With r2SCAN + spin-orbit coupling, we obtain for RbTlPbF4 in I4mm a SOC-corrected r2SCAN band gap of 3.55 eV.